r2SCAN run on CaAgGa₂ [Pnma] (remark: metallic, and in good metals electrons carry most of the heat) finished: B/G = 1.70, longitudinal wave speed cL = 4.42 km/s, shear sound velocity = 2.54 km/s, mean sound velocity vm = 2.82 km/s, Debye temp. = 310 K, κph,min = 0.72 W/mK
r²SCAN+rVV10 run on BaTh₂S₅ [P2₁/c] finished: B/G = 1.89, longitudinal wave speed cL = 4.36 km/s, shear sound velocity = 2.43 km/s, mean sound velocity vm = 2.71 km/s, Debye temp. = 276 K, κph,min = 0.60 W/mK
r2SCAN run on Ca₆Mg₅Ga [Immm] (remark: metallic, and in good metals electrons carry most of the heat) finished: B/G = 1.67, longitudinal wave speed cL = 5.06 km/s, shear sound velocity = 2.92 km/s, mean sound velocity vm = 3.24 km/s, Debye temp. = 311 K, κph,min = 0.63 W/mK
r2SCAN run on Ti₂PdP₂ [P6₃/mmc] (remark: metallic, and in good metals electrons carry most of the heat) finished: B/G = 4.67, longitudinal wave speed cL = 5.88 km/s, shear sound velocity = 2.40 km/s, mean sound velocity vm = 2.72 km/s, Debye temp. = 325 K, κph,min = 0.96 W/mK
r2SCAN run on Zr₃Zn [P4/mmm] (remark: metallic, and in good metals electrons carry most of the heat) finished: B/G = 2.46, longitudinal wave speed cL = 4.79 km/s, shear sound velocity = 2.46 km/s, mean sound velocity vm = 2.75 km/s, Debye temp. = 297 K, κph,min = 0.71 W/mK
r2SCAN run on tetragonal BaO2 [I4/mmm] finished: B/G = 1.94, longitudinal wave speed cL = 4.81 km/s, shear sound velocity = 2.66 km/s, mean sound velocity vm = 2.96 km/s, Debye temp. = 346 K, κph,min = 0.87 W/mK
r²SCAN+U run on Sr₄ZnFe₃O₁₂ [Im3̄m] (remark: metallic, and in good metals electrons carry most of the heat) finished: B/G = 1.70, longitudinal wave speed cL = 6.79 km/s, shear sound velocity = 3.90 km/s, mean sound velocity vm = 4.33 km/s, Debye temp. = 572 K, κph,min = 1.6 W/mK
r2SCAN run on LiGeNbO₅ [Pnma] finished: B/G = 2.07, longitudinal wave speed cL = 6.35 km/s, shear sound velocity = 3.44 km/s, mean sound velocity vm = 3.84 km/s, Debye temp. = 496 K, κph,min = 1.4 W/mK
r2SCAN run on BaCO₃ [Pmmn] finished: B/G = 2.89, longitudinal wave speed cL = 4.47 km/s, shear sound velocity = 2.17 km/s, mean sound velocity vm = 2.44 km/s, Debye temp. = 307 K, κph,min = 0.87 W/mK
r2SCAN run on NbFe₂Ru [F4̄3m] (remark: metallic, and in good metals electrons carry most of the heat) finished: B/G = 2.52, longitudinal wave speed cL = 5.92 km/s, shear sound velocity = 3.02 km/s, mean sound velocity vm = 3.38 km/s, Debye temp. = 419 K, κph,min = 1.2 W/mK
r2SCAN run on Cu₂AlSeS₂ [Cc] (remark: metallic, and in good metals electrons carry most of the heat) finished: B/G = 3.02, longitudinal wave speed cL = 5.22 km/s, shear sound velocity = 2.50 km/s, mean sound velocity vm = 2.81 km/s, Debye temp. = 314 K, κph,min = 0.80 W/mK
r2SCAN run on NdTiGe [P4/nmm] (remark: metallic, and in good metals electrons carry most of the heat) finished: B/G = 1.63, longitudinal wave speed cL = 4.72 km/s, shear sound velocity = 2.74 km/s, mean sound velocity vm = 3.04 km/s, Debye temp. = 320 K, κph,min = 0.71 W/mK
r2SCAN run on YSc₂Mg₅ [I4/mmm] (remark: metallic, and in good metals electrons carry most of the heat) finished: B/G = 1.54, longitudinal wave speed cL = 5.76 km/s, shear sound velocity = 3.40 km/s, mean sound velocity vm = 3.77 km/s, Debye temp. = 389 K, κph,min = 0.84 W/mK
r2SCAN run on Ta₂AuAl₃ [P6₃/mmc] (remark: metallic, and in good metals electrons carry most of the heat) finished: B/G = 1.60, longitudinal wave speed cL = 5.40 km/s, shear sound velocity = 3.15 km/s, mean sound velocity vm = 3.50 km/s, Debye temp. = 415 K, κph,min = 1.0 W/mK
r2SCAN run on SrWNiP2 [I-4m2] (remark: metallic, and in good metals electrons carry most of the heat) finished: B/G = 2.21, longitudinal wave speed cL = 4.53 km/s, shear sound velocity = 2.41 km/s, mean sound velocity vm = 2.69 km/s, Debye temp. = 302 K, κph,min = 0.74 W/mK
r2SCAN run on FeCo3P4 [Pm] (remark: metallic, and in good metals electrons carry most of the heat) finished: B/G = 1.66, longitudinal wave speed cL = 7.58 km/s, shear sound velocity = 4.38 km/s, mean sound velocity vm = 4.86 km/s, Debye temp. = 647 K, κph,min = 1.8 W/mK
r2SCAN run on SrAgAl2Si [Imm2] (remark: metallic, and in good metals electrons carry most of the heat) finished: B/G = 1.40, longitudinal wave speed cL = 5.51 km/s, shear sound velocity = 3.33 km/s, mean sound velocity vm = 3.68 km/s, Debye temp. = 399 K, κph,min = 0.90 W/mK
r2SCAN run on Dy₂Ni₃Si₅ [Ibam] (remark: metallic, and in good metals electrons carry most of the heat) finished: B/G = 1.71, longitudinal wave speed cL = 6.01 km/s, shear sound velocity = 3.44 km/s, mean sound velocity vm = 3.82 km/s, Debye temp. = 464 K, κph,min = 1.2 W/mK
r2SCAN run on Sr₂TaPt₇P₃ [I4̄m2] (remark: metallic, and in good metals electrons carry most of the heat) finished: B/G = 3.54, longitudinal wave speed cL = 4.04 km/s, shear sound velocity = 1.83 km/s, mean sound velocity vm = 2.06 km/s, Debye temp. = 236 K, κph,min = 0.63 W/mK
r2SCAN run on Nb₅W₄Al [P4/mmm] (remark: metallic, and in good metals electrons carry most of the heat) finished: B/G = 2.76, longitudinal wave speed cL = 5.17 km/s, shear sound velocity = 2.56 km/s, mean sound velocity vm = 2.87 km/s, Debye temp. = 333 K, κph,min = 0.87 W/mK
r2SCAN run on ZrGeO₄ [I4₁/amd] finished: B/G = 2.38, longitudinal wave speed cL = 7.87 km/s, shear sound velocity = 4.08 km/s, mean sound velocity vm = 4.57 km/s, Debye temp. = 598 K, κph,min = 1.7 W/mK
r2SCAN run on LaPdIrO₆ [P3̄1c] finished: B/G = 3.23, longitudinal wave speed cL = 5.34 km/s, shear sound velocity = 2.50 km/s, mean sound velocity vm = 2.81 km/s, Debye temp. = 351 K, κph,min = 1.0 W/mK
r2SCAN run on MnTiVSe₂S₂ [Cm] finished: B/G = 1.60, longitudinal wave speed cL = 4.97 km/s, shear sound velocity = 2.90 km/s, mean sound velocity vm = 3.22 km/s, Debye temp. = 358 K, κph,min = 0.84 W/mK
r²SCAN+rVV10 run on Cs₂PdCl₄ [P4/mmm] finished: B/G = 1.76, longitudinal wave speed cL = 2.60 km/s, shear sound velocity = 1.48 km/s, mean sound velocity vm = 1.64 km/s, Debye temp. = 148 K, κph,min = 0.28 W/mK